1. K4AuCl3 (Pm-3m): r2SCAN+SOC unit cell volume 261.5 Å³, number of atoms in the cell 8, volume per atom 32.69 Å³
2. ZrRuSi<sub>2</sub> (Pmc2<sub>1</sub>): PBEsol unit cell volume (8 atoms) 124.2 Å³
3. Ru<sub>2</sub>Ni<sub>3</sub>Zn (P4/mmm): PBEsol unit cell volume 141.2 Å³, number of formula units Z 2, volume per atom 11.76 Å³
4. Cs<sub>2</sub>CuAuCl<sub>6</sub> (I4/mmm): PBEsol unit cell volume 538.5 Å³, number of formula units Z 2
5. RhPdZnAl (P4mm): HSE06 unit cell volume 54.59 Å³, number of atoms in the cell 4, volume per atom 13.65 Å³
6. Sc<sub>6</sub>RuSb<sub>2</sub> (P-62m): PBE unit cell volume (Z = 1) 201.9 Å³
7. CoCuIn (I4mm): WC unit cell volume 83.35 Å³, number of atoms in the cell 6, volume per atom 13.89 Å³
8. Sr2SiS4 (P21): r²SCAN unit cell volume (Z = 2) 356.7 Å³
9. SrHgSn (P3m1): r²SCAN unit cell volume (9 atoms) 277.6 Å³
10. AgOs(PO<sub>4</sub>)<sub>2</sub> (C2/m): r²SCAN unit cell volume 321.4 Å³, number of formula units Z 2
11. Ti<sub>6</sub>FeS<sub>2</sub> (P-62m): r²SCAN unit cell volume 129.8 Å³, number of atoms in the cell 9, volume per atom 14.42 Å³
12. Hf<sub>2</sub>IrCo<sub>3</sub> (R-3m): r²SCAN (remark: doubtful: the cells may be in different spin or electronic states, so their differences needn't come from the stated change) unit cell volume (hexagonal axes, Z = 3) 262.6 Å³